First-principles data

r2SCAN+rVV10 run on TaS4 (C2/c) finished: G = 11.3 GPa, E-modulus = 29.3 GPa, Poisson's coefficient ν = 0.29, theoretical density = 4.60 g/cm³, bulk modulus under hydrostatic loading = 17.8 GPa, universal anisotropy factor AU = 7.8
r2SCAN+U run on SrNi2(PO4)2·2H2O (No. 12) finished: electric field gradient Vzz at Sr = -3.61 ×10²¹ V/m², quadrupole asymmetry parameter for strontium = 0.81, unsigned quadrupole coupling constant (QCC) of Sr = 26.6 MHz, highest Sr NQR frequency = 4.19 MHz, electric field gradient Vzz at Ni = -1.19 ×10²¹ V/m², quadrupole asymmetry parameter for nickel = 0.61
HSE06 hybrid DFT run on γ-FeLiO2 (No. 141) finished: calculated band-gap energy = 3.42 eV
r2SCAN meta-GGA run on Cu8La6P8O3 (No. 21) finished: total magnetic moment per atom = 0.00 Bohr magnetons per atom
r2SCAN meta-GGA run on Co6Fe (No. 148) finished: maximum atomic magnetic moment μ_max = 2.88 Bohr magnetons, magnetic polarization J = 2.07 T, unsigned degree of spin polarisation at EF = 65 %, energy of the lowest non-ferromagnetic order relative to the ferromagnetic state = 196 meV per magnetic atom
r2SCAN meta-GGA run on ζ-Sn3Cu10 (No. 176) finished: λ_dip (reflectance) = 500 nm, reflectivity at the dip = 56 %
r2SCAN+rVV10 run on Te2S4 (No. 36), ISPIN = 1 finished: E_f = 0.05 eV atom⁻¹
a fit to the RPA's screening (on r2SCAN's bands) run on SnCs2I4 (No. 64) finished: inverse screening length = 1.02 Å⁻¹
r2SCAN meta-GGA run on MgSc2S4 (Fd-3m) finished: VB1–VB2 splitting = 0.00 eV
r2SCAN+rVV10 run on NpPd2Rb2Se4 (No. 12) finished: Pd 4d PDOS at EF (states/eV/Pd atom) = 0.73, Np 6d PDOS at EF (states/eV/Np atom) = 0.060, Np 5f PDOS at EF (states/eV/Np atom) = 0.40, Se 4p PDOS at EF (states/eV/Se atom) = 0.39
r2SCAN meta-GGA run on (10-11) PbAu surface (No. 194) finished: surface energy γ = 0.54 J m-2
an estimate of Ce³⁺'s light (r2SCAN+U ΔSCF and a learned potential's force constants) run on Mg5Ba5Li4K6H30 (No. 166) finished: estimated Stokes shift of the Ce³⁺ emission = 0.27 eV, predicted full width at half maximum of each of the two Ce³⁺ emission sub-bands at 300 K = 267 meV